Task: estimate the r2SCAN meta-GGA result for Cs₃Ag₂CrTe₃ in P4/nmm.
Answer: magnetic moment 0.00 μB per formula unit

Q: What does r2SCAN+rVV10 give for Sr₈As₅Cl in I-4?
A: The magnetic moment is 0.00 μB per formula unit.

Q: What does r2SCAN meta-GGA give for Ca₂MgMn₂P₂O₂ in I4/mmm?
A: The magnetic moment is 0.00 μB/formula unit.

Q: What does r2SCAN+U give for FeScTa2O8 in P2/m?
A: The total magnetic moment is 0.00 μB per formula unit.

Task: estimate the r2SCAN meta-GGA result for Zr₄Co₂In₄Sn in P2/m.
Answer: total spin moment per formula unit 0.00 μB

Q: What does r2SCAN meta-GGA give for Sc₂CH₂ in P-3m1?
A: The magnetic moment is 0.00 μB per formula unit.

Q: What does r2SCAN meta-GGA give for Hf₃SiO₈ in I-42m?
A: The net moment per formula unit is 0.00 μB.

Task: estimate the mBEEF result for U₃Si₂C₂ in I4/mmm.
Answer: total spin moment 5.24 μB per formula unit

Q: What does rMS-RPBEl give for GdCuIn in P-62m?
A: The total spin moment is 7.32 μB/formula unit.

Q: What does PW91 give for Co₂FeAl in Fm-3m?
A: The net magnetisation per formula unit is 4.95 μB.

Task: estimate the HSE06+D3 result for SbPS4 in C2221.
Answer: magnetic moment 0.00 μB/formula unit

Q: What does r2SCAN+rVV10 give for Sn₃SeS₂ in Pnma?
A: The total magnetic moment is 0.00 μB per formula unit.

Task: estimate the r2SCAN+rVV10 result for KBaPS4 in Pnma.
Answer: magnetic moment per formula unit 0.00 μB

Q: What does r2SCAN+U give for Sr2LaFe3O9 in P-3m1?
A: The total magnetic moment is 0.00 μB/formula unit.

Q: What does DFT (PBEsol) give for FeMoCo16 in C2/m (remark: another spin order may be lower)?
A: The magnetic moment is 24.22 μB per formula unit.

Q: What does r2SCAN+rVV10 give for K₂SnGeH₆ in Pmc2₁?
A: The total spin moment per formula unit is 0.00 μB.